Calculated properties

Crystal & Space group & Case & Functional & Result \\
\hline
ordered AgAlSe$_{0.5}$S$_{1.5}$ & C2, #5 & Al vacancy & r²SCAN with HSE06 band edges & structural relaxation energy after a defect of charge -2 captures a hole 0.13 eV; luminescence band width at 300 K for capture of a hole by the defect with charge -2 0.19 eV \\
cubic BAs & F$\bar{4}$3m, #216 & O-for-As substitution & r²SCAN with HSE06 band edges & structural relaxation energy after a defect of charge -1 captures a hole 0.14 eV; average phonon energy for hole capture in charge state -1 54 meV; lower bound to the Huang-Rhys S factor for hole capture at a centre in charge state -1 2.7; luminescence band width at 300 K for capture of a hole by the defect with charge -1 0.23 eV \\